Computed values

Calculations on ZrTiCo4 (F-43m) with r2SCAN yield a mean atomic volume of 12.6 Å³ per atom.